DFT results

r²SCAN with HSE06 band edges gives N<sub>Te</sub> in monoclinic Cu<sub>2</sub>HgSiTeS<sub>3</sub> [Cm] (under the most favorable growth conditions for the defect) a formation energy with Fermi level in mid gap of 2.89 eV.
r²SCAN+rVV10 with HSE06 band edges gives V<sub>Sr</sub> in tetragonal SrAu<sub>2</sub>S<sub>2</sub> [I4<sub>1</sub>/amd] (under the most favorable growth conditions for the defect) (remark: further charges may be stable) a formation energy with Fermi level in mid gap of 0.58 eV.
r²SCAN with HSE06 band edges gives F<sub>O</sub> in orthorhombic CaSnO<sub>3</sub> (Wyckoff position 4c at (0.46, 0.25, 0.6), growth conditions giving the defect its lowest formation energy) a formation energy with Fermi level in mid gap of -0.31 eV.
r²SCAN+rVV10 with HSE06 band edges gives Sb on Sn's site in ZnSnSb2 [I-42d] (in the growth that favours it most) a formation energy with Fermi level in mid gap of 0.71 eV.
r²SCAN+rVV10 with HSE06 band edges gives Cu<sub>i</sub> in sulvanite-type Cu<sub>3</sub>VTe<sub>4</sub> (under the most favorable growth conditions for the defect) a formation energy with Fermi level in mid gap of 0.56 eV.
r²SCAN with HSE06 band edges predicts that Dy<sub>Nd</sub> in huntite-type NdGa<sub>3</sub>(BO<sub>3</sub>)<sub>4</sub> (under the most favorable growth conditions for the defect) (remark: further charges may be stable) has a formation energy with Fermi level in mid gap of -0.02 eV.
r²SCAN with HSE06 band edges gives Sn on In's site in CaIn2O4 [Fd-3m] (in the growth that favours it most) a formation energy with Fermi level in mid gap of -1.02 eV.
r²SCAN+rVV10 with HSE06 band edges predicts that the K self-interstitial (K_i) in antifluorite K2PtCl6 (equilibrated with the crystal's decomposition phases) (remark: further charges may be stable) has a formation energy with Fermi level in mid gap of 1.36 eV.
r²SCAN with HSE06 band edges gives V<sub>O</sub> in monoclinic GeSi<sub>2</sub>O<sub>6</sub> [C2/c] (at (0.11, 0.12, 0.55), Wyckoff 8f, defect E<sub>form</sub> minimized over allowed chemical potentials) (remark: further charges may be stable) a formation energy with Fermi level in mid gap of 1.48 eV.
r²SCAN with HSE06 band edges gives S<sub>F</sub> in monoclinic Ba<sub>2</sub>Mg<sub>3</sub>F<sub>10</sub> [C2/m] (Wyckoff 4i, x = 0.37, y = 0, z = 0.26, growth conditions giving the defect its lowest formation energy) (remark: further charges may be stable) a formation energy with Fermi level in mid gap of 3.05 eV.
r²SCAN with HSE06 band edges predicts that O<sub>i</sub> in orthorhombic Ca<sub>2</sub>TiO<sub>4</sub> [Pnma] (under the most favorable growth conditions for the defect) has a formation energy with Fermi level in mid gap of 1.75 eV.
r²SCAN with HSE06 band edges gives V<sub>Si</sub> in orthorhombic Ba<sub>2</sub>Si [Pnma] (under the most favorable growth conditions for the defect) (remark: further charges may be stable) a formation energy with Fermi level in mid gap of 0.02 eV.
r²SCAN with HSE06 band edges gives Fe<sub>Zn</sub> in wurtzite ZnS (under the most favorable growth conditions for the defect) a formation energy with Fermi level in mid gap of 0.28 eV.
r²SCAN+rVV10 with HSE06 band edges predicts that interstitial As in Al2SbAs [I-42d] (in the growth that favours it most) has a formation energy with Fermi level in mid gap of 3.48 eV.
r²SCAN with HSE06 band edges predicts that Li<sub>La</sub> in tetragonal Li<sub>5</sub>La<sub>5</sub>Si<sub>4</sub>N<sub>12</sub> [P-4b2] (2d position, fractional coordinates 0, 0.5, 0.5, optimal growth conditions for forming this defect) (remark: further charges may be stable) has a formation energy with Fermi level in mid gap of 2.30 eV.
r²SCAN with HSE06 band edges gives V<sub>O</sub> in ceria (CeO<sub>2</sub>) (under the most favorable growth conditions for the defect) (remark: further charges may be stable) a formation energy with Fermi level in mid gap of -1.73 eV.
r²SCAN+rVV10 with HSE06 band edges gives Al<sub>Sn</sub> in tetragonal BeCdSn<sub>2</sub>As<sub>4</sub> [I-4] (2d position, fractional coordinates 0, 0.5, 0.75, optimal growth conditions for forming this defect) a formation energy with Fermi level in mid gap of 0.14 eV.
r²SCAN with HSE06 band edges gives Co<sub>Cu</sub> in orthorhombic La<sub>3</sub>CuO<sub>2</sub>S<sub>3</sub> [Pnma] (under the most favorable growth conditions for the defect) (remark: further charges may be stable) a formation energy with Fermi level in mid gap of 0.30 eV.
r²SCAN with HSE06 band edges gives Ir on Y's site in Y3IrO6 [R-3] (in the growth that favours it most) a formation energy with Fermi level in mid gap of 1.88 eV.
r²SCAN with HSE06 band edges predicts that V<sub>C</sub> in tetragonal B<sub>2</sub>CS [I-42d] (under the most favorable growth conditions for the defect) (remark: further charges may be stable) has a formation energy with Fermi level in mid gap of 5.05 eV.
r²SCAN+rVV10 with HSE06 band edges gives As on Te's site in Bi3SbTe6 [R-3m] (site 6c at 0 0 0.21, in the growth that favours it most) a formation energy with Fermi level in mid gap of 0.38 eV.
r²SCAN with HSE06 band edges predicts that F<sub>O</sub> in triclinic Ca<sub>2</sub>ZrTiSi<sub>2</sub>O<sub>10</sub> [P-1] (Wyckoff 2i, x = 0.39, y = 0.24, z = 0.57, growth conditions giving the defect its lowest formation energy) (remark: further charges may be stable) has a formation energy with Fermi level in mid gap of -0.23 eV.
r²SCAN with HSE06 band edges gives N<sub>i</sub> in tetragonal BeCN<sub>2</sub> [I-4m2] (in equilibrium with the competing phases the host would decompose into) a formation energy with Fermi level in mid gap of 4.40 eV.
r²SCAN+rVV10 with HSE06 band edges gives F<sub>Bi</sub> in monoclinic Ca<sub>2</sub>BiF [P2<sub>1</sub>/c] (under the most favorable growth conditions for the defect) (remark: further charges may be stable) a formation energy with Fermi level in mid gap of 1.33 eV.
r²SCAN with HSE06 band edges predicts that Cl<sub>O</sub> in monoclinic CaMg(AsO<sub>4</sub>)F [C2/c] (at (0.18, 0.44, 0.92), Wyckoff 8f, defect E<sub>form</sub> minimized over allowed chemical potentials) has a formation energy with Fermi level in mid gap of 1.66 eV.
r²SCAN with HSE06 band edges predicts that Cl on O's site in Li4SeO5 [C2/c] (site 8f at 0.18 0.33 0.66, in the growth that favours it most) has a formation energy with Fermi level in mid gap of 2.65 eV.
r²SCAN with HSE06 band edges gives C<sub>O</sub> in monoclinic SrMgP<sub>3</sub>O<sub>2</sub>N<sub>5</sub> [P2<sub>1</sub>/c] (crystallographic site 4e at (0.21, 0.09, 0.13), synthesis conditions most favoring the defect) a formation energy with Fermi level in mid gap of 3.63 eV.
r²SCAN+rVV10 with HSE06 band edges gives As on Se's site in Ga2SbSe4 [P4/nnc] (in the growth that favours it most) a formation energy with Fermi level in mid gap of 0.37 eV.
r²SCAN+rVV10 with HSE06 band edges predicts that Pm<sub>Pr</sub> in monoclinic Cs<sub>3</sub>Pr<sub>2</sub>PmS<sub>6</sub> [C2/m] (under the most favorable growth conditions for the defect) has a formation energy with Fermi level in mid gap of 0.00 eV.
r²SCAN with HSE06 band edges gives H<sub>i</sub> in monoclinic Bi<sub>2</sub>TeO<sub>6</sub> [P2<sub>1</sub>/c] (in equilibrium with the competing phases the host would decompose into) (remark: further charges may be stable) a formation energy with Fermi level in mid gap of 1.08 eV.
r²SCAN with HSE06 band edges predicts that Eu<sub>Cu</sub> in orthorhombic CuNbS<sub>3</sub> [Pnma] (under the most favorable growth conditions for the defect) (remark: further charges may be stable) has a formation energy with Fermi level in mid gap of 0.57 eV.
r²SCAN+rVV10 with HSE06 band edges predicts that Mg<sub>Cu</sub> in tetragonal CuGa<sub>3</sub>As<sub>2</sub>Te<sub>2</sub> [P-4m2] (under the most favorable growth conditions for the defect) has a formation energy with Fermi level in mid gap of 0.76 eV.